First-principles data

| crystal | space group | system | theory | remark | result |
|---|---|---|---|---|---|
| Tl3ErBr6 | C2 | - | r²SCAN+rVV10 shifted to the HSE06 gap | 4f levels left out | direct-transition absorption onset at α = 1 × 10⁴ cm⁻¹ 4.24 eV; calculated onset–gap separation (E_onset − E_gap) 0.37 eV; direct-transition absorption onset at α = 10 × 10⁴ cm⁻¹ 4.44 eV; optical absorption coefficient for vertical transitions at a wavelength of 589 nm 0.00 per μm; ideal solar cell efficiency for a 0.5 μm thick absorber with direct absorption only 0.0 % |
| NiPt | I41/amd | - | DFT (PBEsol) | - | electronic mean free path λ at room temperature weighted by contribution to the current 26 nm; transport spin polarization P (majority minus minority) 53 % |
| Zr4PdAg | P4/mmm | - | DFT (r2SCAN) | - | mean Bader atomic volume of zirconium 18.5 Å³; mean Bader atomic volume of palladium 23.3 Å³; mean Bader atomic volume of silver 24.1 Å³ |
| pyrochlore Y2Mn2O7 | - | - | hybrid DFT (HSE06) | - | calculated E_g (direct) 2.71 eV |
| Rb3CuO2 | P2_1/c | for T = 300 K | DFT (r2SCAN) | - | phonon frequency below which 50% of the heat is carried 25 cm⁻¹; phonon frequency below which 90% of the heat is carried 92 cm⁻¹ |
| Mn3Ga2Al | Cmmm | (010)-oriented surface | DFT (r2SCAN) | - | vacuum work function 4.44 eV |
| Nb3W5 | Im-3m | -1.2% (001) biaxial strain | hybrid DFT (HSE06) | - | V/N 16.2 A^3/atom |
| beta-Ga2O3 | C2/m | Se on O's site, site 4i at 0.16 0 0.61 | r²SCAN with HSE06 band edges | further charges may be stable | E(2+/4+) - E_VBM 1.18 eV; E_CBM - E(2+/4+) 3.00 eV; E(0/2+) - E_VBM 1.61 eV; E_CBM - E(0/2+) 2.56 eV |